First-principles data

1. Y₆SnGe₂Te₃ (space group No. 12): r2SCAN+rVV10 unit cell volume (24 atoms) 677.5 Å³
2. orthorhombic cesium lead chloride (space group No. 62): r2SCAN+rVV10 volume of the unit cell 691.2 Å³, number of atoms in the cell 20, volume per atom 34.56 Å³
3. CoCuAl₃ (space group No. 156): PBEsol volume of the conventional unit cell (Z = 1) 69.10 Å³
4. γ-GeSe (space group P63mc): r2SCAN+D4 volume of the conventional unit cell 191.6 Å³, number of formula units Z 4